Calculated properties

r²SCAN run on SrCo2ThO6 (P1) finished: density ρ = 7.86 g/cm³, formation energy with respect to competing phases = 116 meV/atom, cohesive energy (E_coh) = 5.89 eV atom⁻¹
r²SCAN with independent particles and HSE06's gap, at long wavelengths run on Zn2SiO4 (I-42d), gap: HSE06, wavelength: 589, thickness: 500 finished: long-wavelength refractive index (IPA) = 1.73, long-wavelength birefringence in the independent-particle approximation = 0.015; vs measured: Zn2SiO4 (willemite, R-3): refractive index = 1.691 (at 589 nm), size of the birefringence = 0.03 (at 589 nm)
PBE run on K2TaNbO6 (R3m) (remark: doubtful) finished: directionally averaged hole effective mass (harmonic mean) = 1.677 m₀
PBEsol run on cubic Cs2NaSbCl6 finished: volume = 30.6 Å³ per atom
vdW-DF-cx run on Ga2TeSe (P-3m1) finished: net spin moment = 0.00 Bohr magnetons per atom
PBE run on orthorhombic CrAs finished: net spin moment = 0.00 Bohr magnetons per atom; vs measured: CrAs (zincblende, F-43m): saturation moment per atom = 1.5 μB (film, 300 K, epitaxial on GaAs(001), field in plane, SQUID magnetometry)
HSEsol run on KMgTlAs2 (I-4m2) finished: E_form = -0.42 eV atom⁻¹
r²SCAN+rVV10 run on TlThI (P4/nmm) finished: E_form = -0.54 eV atom⁻¹
r²SCAN run on UPtAs (P6_3mc) finished: exothermicity of the reaction with ice = 1.93 eV per molecule
vdW-DF3-opt2 run on ZnAsS3 (C2/m) finished: density ρ = 3.79 g/cm³, formation energy with respect to competing phases = 177 meV/atom
PBEsol, Reuss's bound at 300 K run on Hf5Si3C (P6_3/mcm) finished: bulk modulus in the Reuss approximation at 300 K calculated with the PBEsol functional = 156 GPa
PBEsol run on α-Al, -1% [001] uniaxial strain finished: ρ(300 K) = 2.3 μΩ cm; vs measured: unstrained Al (fcc, Fm-3m): resistivity = 2.6 μΩ cm (273 K)
r²SCAN run on Lu2O3 (R-3) finished: E_form = -3.83 eV atom⁻¹; vs measured: Lu2O3 (body-centred cubic, Ia-3): formation enthalpy = -448.9 kcal/mol (298.15 K)
HSE06 run on AgAlPo2 (I-42d) finished: computed band gap = 0.58 eV
PBE run on SmBS3 (Pna2_1) finished: density ρ = 4.26 g/cm³, formation energy with respect to competing phases = 13 meV/atom
r²SCAN run on Sn3(PO4)F3 (R3) finished: high-frequency relative permittivity = 3.37, lowest Γ-point optical vibrational wavenumber = 61 cm^-1, highest zone-centre vibrational frequency including the LO shift = 1086 cm^-1, mean polar phonon frequency = 83 cm^-1